* InI in Cmcm: DFT-HSE06 computed band gap 1.70 eV
* monoclinic YCBr in C2/m: DFT-PBEsol E_form -1.13 eV/atom
* Th7Ru3 in P63mc: DFT-r2SCAN mass density 11.82 g/cm3, E_compound − E_competing phases -52 meV atom⁻¹, cohesive energy (E_coh) 6.47 eV/atom, N(EF) 0.91 per eV per atom
* monoclinic Mg3B2C4N4 in C2/m: r2SCAN+rVV10 mass density 2.18 g/cm3, E_compound − E_competing phases 715 meV atom⁻¹, cohesive energy (E_coh) 5.32 eV/atom
* orthorhombic TiVSiGe in Pmmn, 1 + 1 superlattice: DFT-PBE computed band gap 0.00 eV
* cubic LiAgBe4 in F-43m: DFT-r2SCAN net magnetization 0.00 μB/atom
* rhombohedral SrYS2 in R-3m, compare: mixture: RPBE V_RPBE 24.62 Å³ per atom, energy of formation E_f at the RPBE level -1.955 eV/atom
* CoFeO2(OH)2 in P21/c: r2SCAN+U rigidity modulus 115 GPa, tensile modulus 286 GPa